formula; space group; case; functional; remark; result
ScAsSe; Pnma; (001)-oriented surface, terminated by Sc over Se, from the bulk band edges; r²SCAN; -; surface ionisation energy 5.10 eV
MgFeCrO4; Imma; (101) surface, ending in half a plane of Fe over Mg, from the bulk band edges; HSE06; -; surface ionisation energy 4.74 eV
RhInCa2O6; P21/c; (010)-oriented surface, terminated by O over O, from the bulk band edges; r²SCAN; -; surface ionisation energy 5.53 eV
zirconium triselenide (ZrSe3); Cmcm; (010)-oriented surface, terminated by 2 Se over Zr, from the bulk band edges; r2SCAN+rVV10; -; surface ionisation energy 5.58 eV
ZnBeTe2; Pmn21; (122) surface, ending in Te over Zn2Be2Te2, from the bulk band edges; HSE06; -; surface ionisation energy 5.50 eV
Y3CuO6; P-1; (1-10) surface; r2SCAN+U+rVV10; -; surface ionisation energy 6.19 eV
barium ditelluride (BaTe2); Pnma; (001)-oriented surface, terminated by Ba over Te, from the bulk band edges; HSE06; -; surface ionisation energy 4.15 eV
NpSeO5; -; Sc_Np defect in a sheet, substituted fraction x = 1/4; PBEsol; -; ionisation energy 7.65 eV
As2Se2S; Pnma; (100)-oriented surface; r2SCAN+rVV10; -; surface ionisation energy 5.28 eV
Si2AsH4; R-3; (02-21)-oriented surface; r²SCAN; -; surface ionisation energy 5.71 eV
NbBr4; C2/m; (001) surface, ending in 2 Br over Br, from the bulk band edges; r2SCAN+rVV10; -; surface ionisation energy 6.45 eV
BaAuSbTe3; P21/m; (10-1) surface, ending in Ba over Te, from the bulk band edges; HSE06; -; surface ionisation energy 3.18 eV
yttrium orthosilicate (Y2SiO5); P21/c; (10-1)-oriented surface, terminated by O over 2 O, from the bulk band edges; HSE06; -; surface ionisation energy 7.57 eV
delafossite AgLuO2; -; (01-12)-oriented surface, terminated by O over LuAg, from the bulk band edges; r²SCAN; -; surface ionisation energy 5.47 eV
Mn2TiO6; P-31m; (0001) surface, ending in half a plane of Ti over 3 O, from the bulk band edges; HSE06; -; surface ionisation energy 9.52 eV
K2Zn2Si8O19; C2; (100) surface, ending in O over ZnSiO, from the bulk band edges; HSE06; -; surface ionisation energy 7.59 eV
Cu2SiSe2S; Cmc21; (310) surface, ending in Se (out of SiSe2S) over Cu, SiSeS (out of SiSe2S) and Cu, from the bulk band edges; HSE06; -; surface ionisation energy 5.66 eV
PdRb2Cl3I; Amm2; (110)-oriented surface, 4.1 Å thick film; PBEsol; -; surface ionisation energy 5.55 eV
Sb2Te5; C2/m; (20-1)-oriented surface, terminated by Te over Te and Sb, from the bulk band edges; HSE06; -; surface ionisation energy 4.91 eV
Li8PtO6; R-3; (10-11) surface, ending in Li over O, from the bulk band edges; r²SCAN; -; surface ionisation energy 3.82 eV
GdP5; P21/m; (10-1)-oriented surface, terminated by 2 P over GdP2, from the bulk band edges; HSE06; -; surface ionisation energy 5.94 eV
RhSc3O6; Ia-3; (111)-oriented surface; r2SCAN+rVV10; -; surface ionisation energy 5.00 eV
HZO (HfZrO4); P21/c; (100)-oriented surface, terminated by O over Zr, from the bulk band edges; r²SCAN; -; surface ionisation energy 6.84 eV
cubic barium titanate; Pm-3m; (110)-oriented surface, terminated by half a layer of O over BaTiO, from the bulk band edges; r²SCAN; -; surface ionisation energy 6.20 eV
CrH16C8O2Br2; P-1; (001)-oriented surface, terminated by half a layer of H over half a layer of H and C, from the bulk band edges; HSE06; -; surface ionisation energy 4.05 eV
ErPS; Pnma; (100)-oriented surface, terminated by P over ErS, from the bulk band edges; HSE06; 4f levels left out; surface ionisation energy 4.64 eV
CaTi2O4-type iron(II,III) oxide; -; (001)-oriented surface, terminated by O over Fe, from the bulk band edges; r2SCAN+U; -; surface ionisation energy 5.54 eV
barium polonide (BaPo); Fm-3m; (110)-oriented surface, 12.5 Å thick film; r²SCAN; -; surface ionisation energy 3.88 eV
Ni5Ba6O15; R32; (01-12)-oriented surface, terminated by O over Ni, from the bulk band edges; r2SCAN+U; -; surface ionisation energy 4.67 eV
CuCs2F6; I4/mmm; (112)-oriented surface, terminated by 2 F over Cs2CuF2, from the bulk band edges; HSE06; -; surface ionisation energy 9.33 eV
MgSe2; Pnnm; (001)-oriented surface, terminated by half a layer of MgSe2 over MgSe2, from the bulk band edges; HSE06; -; surface ionisation energy 5.81 eV
NbLi2O3; C2/m; (010)-oriented surface, 8.8 Å thick film; r²SCAN; -; surface ionisation energy 4.27 eV